## alpha-NbO2 [I41/a]
r2SCAN, quasi-harmonic to first order, at constant pressure, with the electrons' part, if any results
heat capacity at constant pressure at 300 K by r2SCAN: 57.6 J/(mol K)
expt.: heat capacity = 57.5 J/(mol K) (298 K)

## TiZrZn2 [Fm-3m]
PBEsol+DMFT results
electronic heat capacity coefficient γ: 1.884 mJ/(mol K²)

## Lu2 Mo3 Si4 [Pnma]
r2SCAN meta-GGA results
energy above hull: 0.0 meV/atom
cohesive energy: 5.63 eV/atom
states at Fermi level: 0.24 per eV per atom
unenhanced Sommerfeld coefficient: 5.13 mJ/(mol K²)
density: 8.56 g/cm³

## O4 Rh2 Sr1 [P2₁/m]
harmonic phonons in HSE06 (as a correction to r2SCAN's) results
vibrational entropy at 298 K by HSE06: 124.6 J/(mol K)
harmonic heat capacity at 298 K by HSE06: 130.2 J/(mol K)
ratio of the lowest phonon gap's upper edge to its lower (1 if there is no gap) by HSE06: 1.16
highest phonon at Γ without the LO shift by HSE06: 626 cm⁻¹
most imaginary phonon (negative, or 0 if there is none) by HSE06: 0 cm⁻¹
lowest optical phonon at Γ (negative if imaginary) by HSE06: 97 cm⁻¹

## La1 Ni1 P1 Rh1 Sn1 [P4/nmm]
r2SCAN meta-GGA results
energy above hull: 45 meV/atom
cohesive energy: 5.06 eV/atom
states at Fermi level: 0.59 per eV per atom
unenhanced Sommerfeld coefficient: 7.00 mJ/(mol K²)
density: 8.11 g/cm³
formation energy with spin-orbit coupling: -0.923 eV/atom

## Cl5 I3 Pu3 [P6̄2m]
r2SCAN+U results
energy above hull: 61 meV/atom
states at Fermi level: 0.97 per eV per atom
unenhanced Sommerfeld coefficient: 25.1 mJ/(mol K²)
density: 5.15 g/cm³
states at Fermi level with spin-orbit coupling: 0.94 per eV per atom

## Au-substituted AgIn₂ (2 of 8 Ag sites)
r2SCAN meta-GGA results
volume change on forming from the elements: -4.12 %
heat of formation: -0.0858 eV/atom
energy above competing phases: 0.025 eV/atom

## Ir1 Rh2 Zn1 [P4/mmm]
r2SCAN meta-GGA results
energy above hull: 46 meV/atom
cohesive energy: 5.06 eV/atom
states at Fermi level: 0.89 per eV per atom
unenhanced Sommerfeld coefficient: 8.36 mJ/(mol K²)
density: 14.01 g/cm³
formation energy with spin-orbit coupling: -0.193 eV/atom

## Ba2 Cu3 F12 Rh1 [R3̄m]
r2SCAN+U results
energy above hull: 135 meV/atom
states at Fermi level: 0.46 per eV per atom
unenhanced Sommerfeld coefficient: 19.6 mJ/(mol K²)
density: 5.05 g/cm³

## CuAl2-type Ta₂Ni
first-order quasi-harmonic phonons in HSE06 (with r2SCAN's k-mesh correction) results
mean linear thermal expansion at 300 K by HSE06: 6.3 10⁻⁶/K
mean linear thermal expansion from 300 to 1000 K by HSE06: 6.6 10⁻⁶/K
mean Grüneisen parameter at 300 K by HSE06: 1.70
thermal pressure coefficient at 300 K by HSE06: 4.38 MPa/K
Reuss bulk modulus at 300 K by HSE06: 227.6 GPa
heat capacity at constant pressure at 300 K by HSE06: 72.9 J/(mol K)

## Cl8 Fe3 K1 [C2/m]
r2SCAN+U+rVV10 results
energy above hull: 81 meV/atom
states at Fermi level: 0.67 per eV per atom
unenhanced Sommerfeld coefficient: 18.8 mJ/(mol K²)
density: 2.64 g/cm³

## Ca2MgWO6 [P21/c]
r2SCAN meta-GGA results
vibrational entropy (50 K): 9 J/(mol K)
vibrational entropy (100 K): 40 J/(mol K)
vibrational entropy (200 K): 118 J/(mol K)
vibrational entropy (298 K): 187 J/(mol K)
vibrational entropy (600 K): 337 J/(mol K)
vibrational entropy (1000 K): 458 J/(mol K)